We ran DFT (r2SCAN) on Pd4Pt5Ag2 (C2/m) and found that its mean Bader atomic volume of palladium is 15.2 Å^3, its mean Bader atomic volume of platinum is 16.4 Å^3 and its mean Bader atomic volume of silver is 14.8 Å^3. When C14H12MnNO3 (P-1) is calculated with r2SCAN+rVV10, the hull distance is 242 meV/atom, the atomization energy per atom is 5.13 eV per atom and the crystallographic density Dx is 1.62 g/cm^3. We ran DFT (LDA) on LiO2Br (P42/ncm) ((001)-plane biaxial strain: -2.4%) (remark: doubtful: it relaxed to a cell whose proportions differ from the given one's by over 8%) and found that its atomic volume is 12.2 Å³/atom. When O vacancy in Ba5Ta4O15 (P-3m1) (site 6i at 0.16 0.84 0.39) is calculated with DD-RSH-CAM (remark: further charges may be stable), the double donor level (+/2+) above Ev is 4.43 eV, the double donor level (+/2+) below Ec is 1.20 eV, the donor level (0/+) above Ev is 5.07 eV and the donor level (0/+) below Ec is 0.56 eV. When Zr3Co8Ir (R3m) is calculated with DFT (r2SCAN), the DOS(EF) is 0.72 per eV per atom. We ran r2SCAN+rVV10 with HSE06 band edges on a MgI2(0001) (P-3m1)/KO(111) (Cmce) heterostructure and found that its ΔEv (film relative to the substrate) is -2.99 eV and its ΔEc (film relative to the substrate) is -3.08 eV. We ran r2SCAN+SOC on electron transport in alpha-Zn3(BO3)(PO4) and found that its 900 K Seebeck coefficient when doped to 1e+18 carriers per cubic centimeter is -533 μV/K, its 900 K Seebeck coefficient when doped to 1e+19 carriers per cubic centimeter is -336 μV/K and its 900 K Seebeck coefficient when doped to 1e+20 carriers per cubic centimeter is -154 μV/K. When Y8ZnP3Te4 (R-3m) is calculated with r2SCAN+rVV10, the total DOS at the Fermi energy calculated with SOC is 0.26 per eV per atom.